First-principles data

formula & symmetry & system & expt. & functional & result \\
\hline
GaBP2 & P-4m2 & - & - & PBE & density 3.711 g/cm³; mean distance to the nearest neighbour 2.123 Å; mean distance from Ga to its 4 nearest neighbours 2.315 Å; mean distance from B to its 4 nearest neighbours 2.060 Å \\
tetragonal LiPdCrF$_{6}$ & P4$_{2}$nm, tetragonal & - & - & r2SCAN+U & density 4.41 g/cm³; energy above competing phases -3 meV/atom \\
SrCuSb & P-6m2 & - & - & r2SCAN & density 5.73 g/cm³; energy above competing phases 35 meV/atom; cohesive energy 3.55 eV/atom; states at Fermi level 0.20 per eV per atom \\
HfNi3H4 & Pmn21 & - & - & r2SCAN & density 9.41 g/cm³; energy above competing phases 26 meV/atom; cohesive energy 3.96 eV/atom; states at Fermi level 0.15 per eV per atom \\
orthorhombic Li$_{2}$TeO$_{4}$ (lithium tellurate) & Cmmm, orthorhombic & - & Li2TeO4 (tetragonal, distorted inverse spinel, P4122): density = 4.48 g/cm³ (measured density) & r2SCAN & density 4.36 g/cm³; energy above competing phases 66 meV/atom; cohesive energy 4.01 eV/atom \\
cubic antiperovskite K$_{3}$OBr & - & - & - & r2SCAN+rVV10 & density 2.59 g/cm³; energy above competing phases 3 meV/atom; cohesive energy 2.94 eV/atom \\
LiYSn & P63/mmc & - & - & r2SCAN & density 5.11 g/cm³; cohesive energy 3.75 eV/atom; states at Fermi level 0.20 per eV per atom \\
orthorhombic TaRuSi & Ima2, orthorhombic & - & - & r2SCAN & density 11.82 g/cm³; energy above competing phases 28 meV/atom; cohesive energy 6.99 eV/atom; states at Fermi level 0.58 per eV per atom \\
tetragonal MgZrCu$_{2}$ & P4/mmm, tetragonal & no spin & - & r2SCAN & density 6.16 g/cm³; cohesive energy 3.86 eV/atom; states at Fermi level 0.504 per eV per atom \\
Li2HfO3 & C2/c & - & Li2HfO3 (Cc): density = 6.54 g/cm³ (directly measured, not X-ray density) & r2SCAN & density 6.70 g/cm³; energy above competing phases -23 meV/atom; cohesive energy 6.01 eV/atom \\
rhombohedral K$_{4}$ZnP$_{2}$ & R$\bar{3}$m, rhombohedral & - & - & PBE & density 1.93 g/cm³; energy above competing phases -78 meV/atom; cohesive energy 2.07 eV/atom \\
orthorhombic SrAg & Cmcm, orthorhombic & - & SrAg (orthorhombic, Pnma): density = 5.13 g/cm³ (X-ray diffraction) & PBE & density 5.03 g/cm³; energy above competing phases -37 meV/atom; cohesive energy 2.39 eV/atom; states at Fermi level 0.63 per eV per atom \\
orthorhombic Tl$_{2}$Hg$_{3}$Ge$_{2}$Te$_{8}$ & P222, orthorhombic & - & - & r2SCAN+rVV10 & density 7.22 g/cm³; energy above competing phases 27 meV/atom; cohesive energy 2.50 eV/atom \\
LiCo2O4 & Fd-3m & - & - & r2SCAN & density 5.04 g/cm³; energy above competing phases -35 meV/atom; cohesive energy 4.72 eV/atom; states at Fermi level 0.60 per eV per atom \\
rhombohedral Bi$_{2}$GeTe$_{4}$ & R$\bar{3}$m, rhombohedral & - & density = 7.54 g/cm³ (hexagonal, experimental density) & r2SCAN+rVV10 & density 7.31 g/cm³; energy above competing phases 22 meV/atom; cohesive energy 2.93 eV/atom \\
rhombohedral Li$_{3}$Sc$_{3}$Nb$_{2}$C$_{4}$ & R$\bar{3}$m, rhombohedral & - & - & PBEsol & density 3.56 g/cm³; states at Fermi level 0.41 per eV per atom \\